formula & symmetry & case & functional & complexity factor with 10²⁰ electrons per cm³ at 300 K & complexity factor with 10²⁰ holes per cm³ at 300 K & two-signed Seebeck coefficient at 300 K [μV/K] \\
\hline
TiRuRhIn & R-3m & temperature: 300, doping: 20 & DFT-r2SCAN & 4.8 & 3.3 & 0 \\